Computed values

* Pd<sub>7</sub>Cu<sub>2</sub> [P-31m, #162]: r2SCAN E<sub>hull</sub> 13 meV/atom, cohesive energy 4.10 eV/atom, N(E<sub>F</sub>) 1.26 per eV per atom, bare Sommerfeld coefficient 26.73 mJ/(mol K²), D<sub>calc</sub> 11.29 g cm⁻³